Simulation summary

At the r²SCAN level, Cs2HgZn3F12 (space group C2/m) shows a total magnetization of 0.00 μB per formula unit. According to r²SCAN, Cs2SrGeO4 (space group P21/c) has a total spin moment of 0.00 μB per formula unit. At the r²SCAN level, Sc2BO (space group Cmcm) shows a net moment m per formula unit of 0.00 μB. At the r²SCAN level, Zn₉Co₄ (space group I-43m, No. 217) shows a total magnetization of 6.36 μB per formula unit. According to r²SCAN, MoTiHf (space group Imma, No. 74) has a total magnetization of 0.00 μB per formula unit. At the r²SCAN level, ScGd₃O₆ (space group Ia-3, No. 206) shows a net moment m per formula unit of 0.00 μB. According to r²SCAN, LaAsP4 (space group P21/m) has a net magnetic moment of 0.00 μB per formula unit. According to PBE, chromium vanadate (CrVO₄) (space group P-42₁m, No. 113) has a magnetic moment per formula unit of 3.0 μB. At the PBE level, FePt₃ (space group Cmmm, No. 65) shows a total magnetic moment per formula unit of 4.07 μB. According to r2SCAN+U, Mo₉O₂₆ (space group P2/c, No. 13) (remark: the magnetic order is undecided) has a net magnetic moment of 0.00 μB per formula unit. According to r²SCAN, orthorhombic strontium stannate (space group Pnma, No. 62) has a net magnetic moment of 0.00 μB per formula unit. At the PBEsol level, L12-ordered CoNi₃ shows a net magnetic moment of 3.61 μB/formula unit. At the r²SCAN level, BeNa₂SiO₄ (space group P2₁/c, No. 14) shows a total spin moment of 0.00 μB/formula unit. At the revTPSS level, AlMoGe (space group Fdd2, No. 43) shows a magnetic moment per formula unit of 0.00 μB. According to r²SCAN, NaSbSe₂ (space group Fd-3m, No. 227) has a net magnetic moment of 0.00 μB per formula unit. According to r²SCAN, TaInO₃ (space group R-3, No. 148) has a net moment of 0.00 μB/formula unit. According to SCAN+rVV10, C₆H₁₄Cl₄CoP₂ (space group P2₁/c, No. 14) (remark: another spin order may be lower) has a magnetic moment per formula unit of 3.00 μB. At the r2SCAN+U level, AlFe₃Na₄O₈ (space group P1, No. 1) shows a total spin moment of 0.00 μB/formula unit. At the PBE level, antiperovskite ZnFe₃C shows a magnetic moment of 4.08 μB/formula unit. At the r²SCAN level, ZnFe₂ (space group P-3m1, No. 164) shows a magnetic moment per formula unit of 4.76 μB. According to r²SCAN, Rh₄NiCo₃ (space group I4/mmm, No. 139) has a total spin moment of 11.08 μB/formula unit. At the r2SCAN0 level, beryllium chloride (BeCl₂) (space group I-43m, No. 217) shows a total magnetic moment of 0.00 μB per formula unit. At the HSEsol level, iridarsenite (iridium diarsenide) shows a net moment per formula unit of 0.00 μB. According to r²SCAN, Ni₂Si₃P (space group Pn-3m, No. 224) has a magnetic moment per formula unit of 0.00 μB. According to r²SCAN, PdRhLaGe₂ (space group P4/nmm, No. 129) has a total spin moment of 0.00 μB/formula unit. At the r2SCAN+U level, Mo₁₅Ca₈SbO₃₂ (space group C2, No. 5) shows a total magnetic moment per formula unit of 3.00 μB. At the GAM level, Pt₆Pd₂Ru (space group Immm, No. 71) (remark: doubtful: the run may have ended in a false, metastable or unconverged electronic or spin state) shows a net moment of 0.00 μB/formula unit. According to r²SCAN, La2O2Te (space group I4/mmm) has a magnetic moment of 0.00 μB per formula unit. According to PBEsol, IrCeKO₄ (space group I4mm, No. 107) has a net magnetic moment of 0.18 μB per formula unit. At the HSE06 level, Fe7InCN (space group F-43m) (remark: another spin order may be lower) shows a magnetic moment per formula unit of 18.70 μB. According to r²SCAN, CoMnP (space group P4/nmm, No. 129) has a total spin moment of 0.00 μB per formula unit. At the r²SCAN level, GaInAg₂O₄ (space group P-3m1, No. 164) shows a total spin moment of 0.00 μB per formula unit.